First-principles data

GGA-PBEsol run on AlGa2N2P [I-4m2] finished: volume of the unit cell (Z = 2) = 161.9 Å³